C16H28Cl2N4PdS2 (space group P-1) was studied in r2SCAN+rVV10, where its cell volume per atom equals 10 A^3/atom.

Within r2SCAN with spin–orbit coupling, the cesium thallium manganese chloride CsTlMnCl4 (space group P21/m) is found to have a magnetic anisotropy energy density of 0.0056 MJ/m³ and an E_MAE of 0.0075 meV per magnetic atom.